DFT results

Nb3MoRu2 in P4/mmm by rVV10 → unit cell volume 99.63 Å³, number of formula units Z 1
Pb1 Se1 Sn4 Te4 in I4mm by N12 → unit cell volume 633.7 Å³, number of formula units Z 2
Al2 Co5 Zr1 in R-3m by MACE-MPA-0 (machine-learned potential) → unit cell volume (hexagonal axes) 305.7 Å³, number of formula units Z 3
Ti4Ga2S in C2/m by PET-OMat-S (machine-learned potential) → unit cell volume 227.8 Å³, number of formula units Z 2, volume per atom 16.27 Å³
Hf3 N2 Ru1 in Cc by PET-OMat-S (machine-learned potential) → unit cell volume 340.7 Å³, number of formula units Z 4
Hf1 Nb3 Ru5 Ti1 in Pm by SevenNet-l3i5 (machine-learned potential) → unit cell volume (10 atoms) 160.4 Å³, volume per atom 16.04 Å³
PbSO3 in P21/m by r²SCAN+rVV10 → unit cell volume (Z = 2) 144.2 Å³, volume per atom 14.42 Å³
Hf1 Se6 Sn2 in P-3m1 by HSE06+D3(BJ) → unit cell volume (Z = 1) 219.2 Å³
As1 Ba4 Bi2 H4 Mg4 Sb1 in Pm by PET-OMAD-S (machine-learned potential) → unit cell volume 389.5 Å³, number of atoms in the cell 16
Ba2 O6 Ti1 Zr1 in P4/mmm by DFT-PBE → unit cell volume 141.0 Å³, number of formula units Z 1
Br1 F1 K1 in I4/mmm by DFT-r2SCAN → unit cell volume (Z = 4) 285.3 Å³
Al1 Rh1 Sr1 Zr1 in F-43m by DFT-r2SCAN → unit cell volume 315.6 Å³, number of atoms in the cell 16
Cu3 In1 O6 in P21/c by DFT-r2SCAN → unit cell volume 213.2 Å³, number of atoms in the cell 20, volume per atom 10.66 Å³
Y3Pd3Zn2Cd in Amm2 by DFT-r2SCAN → unit cell volume (Z = 2) 364.4 Å³, volume per atom 20.24 Å³
Cd1 Se1 Te3 Zn3 in Amm2 by DFT-PBEsol → unit cell volume 446.9 Å³, number of formula units Z 2, volume per atom 27.93 Å³
Al2 As5 Ga1 In3 P1 in Cm by DFT-PBEsol → unit cell volume 598.0 Å³, number of formula units Z 2, volume per atom 24.92 Å³
Ag1 La2 Te4 in P21/m by r²SCAN+rVV10 → unit cell volume 438.3 Å³, number of formula units Z 2
Ca1 Ni1 Ru1 in Imma by DFT-r2SCAN → unit cell volume 198.5 Å³, number of formula units Z 4, volume per atom 16.54 Å³
BaSnCuSe3 in P21/m by MACE-MPA-0 (machine-learned potential) → unit cell volume 340.4 Å³, number of formula units Z 2
Nb3 O8 Ti1 in P2/m by rVV10 → unit cell volume (Z = 1) 141.8 Å³
Bi1 In1 O6 Pb2 in Fm-3m by DFT-PBE → unit cell volume 605.8 Å³, number of formula units Z 4
Cd1 Pb5 Se3 Te3 in P3m1 by DFT-r2SCAN → unit cell volume 370.9 Å³, number of formula units Z 1
Sc4BiSe3 in Cmmm by SevenNet-0 (machine-learned potential) → unit cell volume 359.4 Å³, number of formula units Z 2
Zr3InN in Pm-3m by HISS → unit cell volume 90.33 Å³, number of atoms in the cell 5, volume per atom 18.07 Å³